We ran r²SCAN with HSE06 band edges on F substituting for O (F_{O}) in V2O5 (space group Cc, no. 9) (Wyckoff site 4a, x = 0.39, y = 0.24, z = 0.61) (remark: further charges may be stable) and found that its number of unpaired electrons in the +1 charge state is 0.00 and its number of unpaired electrons in the 0 charge state is 1.

We ran hybrid DFT (HSE06) on Ga substituting for Cd (site 5 of 6) in Cd2SSe (space group Pmm2) (1 in 16) and found that its calculated largest energy gap near the Fermi level is 1.377 eV and its calculated highest occupied to lowest unoccupied eigenvalue gap is 0.000 eV.